AlSb / PBEsol+SOC / unit cell volume (Z = 4): 234.8 Å³
Cd<sub>2</sub>At<sub>2</sub>IO<sub>9</sub>(IO<sub>3</sub>) (space group P2<sub>1</sub>, #4) / r2SCAN+rVV10 / unit cell volume: 545.4 Å³ / number of formula units Z: 2 / volume per atom: 15.15 Å³
SrMgO<sub>4</sub> (space group C2, #5) / vdW-DF2 / volume of the conventional unit cell (12 atoms): 157.3 Å³ / volume per atom: 13.11 Å³
CaLaFeSbO<sub>6</sub> (space group P1, #1) / r2SCAN+U / volume of the conventional unit cell (20 atoms): 253.2 Å³ / volume per atom: 12.66 Å³
Na3Hg6Sn4F23 (space group P1) / r2SCAN / volume of the unit cell: 649.4 Å³ / number of formula units Z: 1
LaAu<sub>2</sub>Si<sub>2</sub> (space group I4/mmm, #139) / HSE06 / unit cell volume (Z = 2): 194.5 Å³ / volume per atom: 19.45 Å³
ZnO (space group I-43d, #220) / HSE06 / unit cell volume: 274.6 Å³ / number of atoms in the cell: 24
PbSn<sub>2</sub>ZnS<sub>4</sub> (space group P2/m, #10) / PBEsol / volume of the unit cell (Z = 1): 177.6 Å³
Rb<sub>7</sub>Al<sub>6</sub>Si<sub>6</sub> (space group I4mm, #107) / r2SCAN+rVV10 / unit-cell volume (38 atoms): 1246 Å³
NiAlCrO4 (space group P41) / r2SCAN+U / cell volume (28 atoms): 276.4 Å³ / volume per atom: 9.870 Å³
In2AlAs3 (space group P3m1) / PBEsol / unit-cell volume: 315.5 Å³ / number of formula units Z: 2
Nb<sub>3</sub>Co<sub>2</sub>Cu (space group P-3m1, #164) / PET-OMat-S (machine-learned potential) / volume of the conventional unit cell: 87.48 Å³ / number of formula units Z: 1 / volume per atom: 14.58 Å³
CuSn<sub>6</sub>Sb<sub>2</sub> (space group P-62m, #189) / PBEsol / unit-cell volume (Z = 1): 226.8 Å³
CsZrBrCl<sub>6</sub> (space group P-1, #2) / r2SCAN+rVV10 / unit cell volume: 268.0 Å³ / number of atoms in the cell: 9 / volume per atom: 29.78 Å³
Hf<sub>2</sub>Nb<sub>2</sub>Si<sub>4</sub>Sb<sub>2</sub>TeS (space group P4mm, #99) / r2SCAN / unit cell volume: 225.7 Å³ / number of formula units Z: 1
CaSnB<sub>2</sub>S<sub>6</sub> (space group R-3, #148) / r2SCAN / unit cell volume (hexagonal axes): 634.5 Å³ / number of formula units Z: 3
LaRu<sub>2</sub>Si<sub>2</sub>N (space group I4/mmm, #139) / r2SCAN / unit cell volume (Z = 2): 192.4 Å³ / volume per atom: 16.03 Å³
ordered Mg<sub>0.2</sub>Zn<sub>0.8</sub>S<sub>0.6</sub>Te<sub>0.4</sub> (space group Imm2, #44) / PET-OMat-S+D3(BJ) (machine-learned potential) / volume of the unit cell (20 atoms): 468.0 Å³
Nb<sub>3</sub>VSi<sub>2</sub>C<sub>2</sub> (space group P3m1, #156) / PBEsol / unit-cell volume: 104.1 Å³ / number of atoms in the cell: 8
SnZn3 (space group Pm-3m) / PBEsol / unit cell volume: 69.70 Å³ / number of atoms in the cell: 4
MnAl (space group Pm-3m, #221) / OFR2 / unit cell volume: 24.80 Å³ / number of formula units Z: 1 / volume per atom: 12.40 Å³
AlN / PBE / unit cell volume (Z = 2): 42.52 Å³
Hf<sub>4</sub>Co<sub>7</sub>Ge<sub>6</sub> (space group Im-3m, #229) / LDA / cell volume (Z = 2): 452.1 Å³
RbFe<sub>2</sub>As<sub>2</sub> (space group I4/mmm, #139) / LDA (remark: doubtful: it relaxed to a cell whose proportions differ from the given one's by over 8%) / volume of the conventional unit cell (Z = 2): 189.0 Å³
rhombohedral Al<sub>4</sub>C<sub>3</sub> (space group R-3m, #166) / PET-OMAD-S (machine-learned potential) / unit-cell volume (hexagonal axes): 241.2 Å³ / number of atoms in the cell: 21
V<sub>5</sub>Fe (space group Cmmm, #65) / r2SCAN+rVV10 / unit cell volume: 149.4 Å³ / number of formula units Z: 2 / volume per atom: 12.45 Å³
ordered LaOBr<sub>0.5</sub>I<sub>0.5</sub> (space group P4mm, #99) / r2SCAN / cell volume: 150.9 Å³ / number of atoms in the cell: 6
Sn<sub>4</sub>C<sub>3</sub>Ge (space group P3m1, #156) / PET-MAD-S 1.6 (machine-learned potential) / unit cell volume: 148.6 Å³ / number of atoms in the cell: 8
anatase-type SnO2 (space group I41/amd) / PBEsol / conventional cell volume: 165.4 Å³ / number of atoms in the cell: 12 / volume per atom: 13.79 Å³
Sc<sub>2</sub>FeZn<sub>4</sub>Ge<sub>2</sub> (space group I4/mmm, #139) / MACE-MPA-0 (machine-learned potential) / unit-cell volume (18 atoms): 313.3 Å³
La3CoSb (space group Pm-3m) / PBEsol / unit cell volume (Z = 1): 140.4 Å³ / volume per atom: 28.08 Å³
Sc<sub>3</sub>Ga<sub>2</sub>AlN<sub>6</sub> (space group Cm, #8) / r2SCAN / cell volume (Z = 2): 295.8 Å³ / volume per atom: 12.32 Å³